Calculated properties

[DFT (r2SCAN)] GeSn5N8 in Pm: unit-cell volume (14 atoms) = 221.3 Å³
[DFT-PBEsol] monoclinic Cu2CdPbSTe3 in #8: conventional cell volume (16 atoms) = 445.2 Å³
[Stillinger-Weber (force field)] trigonal Cd6S5Se in #157: unit cell volume (12 atoms) = 303.5 Å³
[DFT (LDA)] hexagonal ZrNbRuC in #186: conventional cell volume (Z = 2) = 111.3 Å³
[PET-OMAD-S (machine-learned potential)] hexagonal WRu5 in #189: unit cell volume = 82.11 Å³, number of atoms in the cell = 6
[DFT-PBEsol] rhombohedral CaCd2ZnTe4 in #160: unit cell volume (hexagonal axes, 24 atoms) = 827.5 Å³, volume per atom = 34.48 Å³
[MACE-MPA-0 (machine-learned potential)] hexagonal NaNbO2 in #187: unit cell volume (4 atoms) = 46.87 Å³
[PET-OMAD-S (machine-learned potential)] trigonal Ta3NbMo2C6 in #156: volume of the conventional unit cell = 128.4 Å³, number of formula units Z = 1
[DFT (r2SCAN)] trigonal Cu3Co2Ni in #164: unit cell volume (6 atoms) = 67.74 Å³
[DFT (r2SCAN)] tetragonal ScNb2Pt9 in #123: unit cell volume (12 atoms) = 188.6 Å³
[hybrid DFT (HSE06)] monoclinic Li2Sc3Ti4N9 in #12: unit cell volume = 357.1 Å³, number of formula units Z = 2
[DFT (r2SCAN)] rhombohedral Ta2NiAl3 in #166: cell volume V (hexagonal axes) = 262.9 Å³, number of atoms in the cell = 18
[DFT (r2SCAN)] cubic BaInO3 in #221: unit cell volume (5 atoms) = 76.05 Å³
[DFT (r2SCAN)] monoclinic Mg6Ag5Zn in #10: conventional cell volume = 214.9 Å³, number of atoms in the cell = 12
[DFT (r2SCAN)] cubic ZrMnCoSn in #216: cell volume V (16 atoms) = 242.1 Å³
[r2SCAN+U+rVV10] orthorhombic CsFeI4 (cesium tetraiodoferrate(III)) in #68: unit-cell volume = 1174 Å³, number of formula units Z = 4